Calculated properties

Ba<sub>2</sub>Ag<sub>3</sub>AuSb<sub>4</sub> (P-4m2), 121Sb nuclear gamma resonance (NGR) spectrum / r2SCAN+rVV10 / mean isomer shift δ with respect to InSb: -0.39 mm/s
AgSb<sub>4</sub>Se<sub>7</sub> (P-3m1), 121Sb nuclear gamma resonance (NGR) spectrum / r2SCAN+rVV10 / mean isomer shift δ with respect to InSb: -6.58 mm/s